First-principles data

- K₃Pm₂SmO₆ (space group C2/m): r²SCAN mh* (∥ b) 2.0 m_0, hole eff. mass (a direction) 2.0 m_0, hole effective mass mh* normal to the (001) plane 7.4 m_0